First-principles data

We ran PBEsol on Pb2Sn2HgS5 (Cm) (+1% biaxial strain in the (001) plane) and found that its mean electron mass is 0.27 m_e.
When a neutral vacant La site in Ni4MgLa (#216) (La-rich) is calculated with r²SCAN (remark: ends as Mg on La's site beside a vacancy of Mg), the unrelaxed formation energy is 4.07 eV and the change of net moment is 1.2 μB.
When ScMgSe2 (#166) is calculated with r²SCAN (remark: without LO-TO splitting), the top optical phonon is 267 cm-1.
We ran r2SCAN+rVV10 on Sr2PdCuSb2 (P-6m2) and found that its mean Bader charge (Sr) is 1.43 e, its mean Bader charge (Pd) is -0.82 e, its mean Bader charge (Cu) is -0.27 e and its mean Bader charge (Sb) is -0.88 e.